PBEsol run on Cs8K2Cu2O4TeS (space group I4/mmm) finished: me* = 0.45 m₀
r²SCAN+U run on CrBaP2O7 (space group P-1, no. 2) finished: me* = 35.00 m₀
r²SCAN+rVV10 run on AuTlCl2 (space group R-3m, no. 166) finished: me* = 0.64 m₀
r2SCAN run on OsSbSe (space group P21/c, no. 14) finished: me* = 1.80 m₀
r²SCAN+rVV10 run on TlRbS4 (space group P1, no. 1) finished: me* = 0.84 m₀
rVV10 run on ordered BeTe0.75S0.25 (space group Pm, no. 6) finished: me* = 0.46 m₀
r2SCAN run on Al2O3 (space group P2/c) finished: me* = 0.41 m₀
HISS+SOC run on Al2Ga3InN6 (space group Cm, no. 8) finished: me* = 0.25 m₀
TASK run on ordered Mg0.25Hg0.75S (space group R3m, no. 160) finished: me* = 0.12 m₀
HISS run on Ga5As3Se3 (space group Pmm2, no. 25) finished: me* = 0.13 m₀
r2SCAN run on SrTl2P2O6 (space group C2/m, no. 12) finished: me* = 0.70 m₀
TASK run on MoSrSe4 (space group I41/amd, no. 141) finished: me* = 0.63 m₀